Simulation summary

HSE06, on the structure from r2SCAN predicts that garnet-type Ga₃La₃O₁₂Sc₂ has a high-frequency dielectric constant (HSE06) of 3.77.